Simulation summary

Crystal; Symmetry; Case; Functional; Result
V-Sn compound V2Sn; I4/mmm; -; PBEsol+DMFT; γel 6.882 mJ/(mol K²)
La2Cu2O2SeS; P4mm; -; r2SCAN; "heat capacity Cv at 50 K 64.0 J/(mol K); heat capacity Cv at 100 K 117.6 J/(mol K); heat capacity Cv at 200 K 164.8 J/(mol K); heat capacity Cv at 298 K 180.8 J/(mol K); heat capacity Cv at 600 K 194.4 J/(mol K); heat capacity Cv at 1000 K 197.6 J/(mol K)"
VSn2S3Se3; R3; (0001) biaxial strain, ε∥ = +2.4%, ε⊥ = 0; PBEsol+DMFT; γel 9.576 mJ/(mol K²)
Co-Pt-Ni compound CoPt3Ni3; Cm; -; PBEsol+DMFT; γel 99.40 mJ/(mol K²)
Nb2Zr2Se7Te; Pm; -; PBEsol+DMFT; γel 15.47 mJ/(mol K²)
magnesium zinc palladium fluoride MgZnPdF6; P-31c; -; r2SCAN; "vibrational contribution to the entropy at 50 K 12.6 J/(mol K); vibrational contribution to the entropy at 100 K 51.3 J/(mol K); vibrational contribution to the entropy at 200 K 137.7 J/(mol K); vibrational contribution to the entropy at 298 K 208.8 J/(mol K); vibrational contribution to the entropy at 600 K 351.9 J/(mol K); vibrational contribution to the entropy at 1000 K 463.5 J/(mol K)"
Sr-Ru-Ga compound Sr2RuGa; R3m; -; PBEsol+DMFT; γel 10.932 mJ/(mol K²)
VW2CN2; Amm2; same cell size and shape as NbW2CN2; PBEsol+DMFT; γel 6.852 mJ/(mol K²)